crystal, space group, case, theory, result
LaYSb, I4/mmm, -, r2SCAN+rVV10, Re(ε) at 633 nm 1.9; Im(ε) at 633 nm 13
Ca2Ir3Si5, No. 15, -, r2SCAN, NN Ir–Si separation 2.35 Å; NN Ca–Si separation 2.99 Å
(100) LaPdSb2 surface, No. 129, LaPdSb2 termination above LaPdSb2, r2SCAN+rVV10, WF 3.84 eV
Al2NP, No. 26, -3% [010] uniaxial strain, WC, calculated min. direct gap 0.836 eV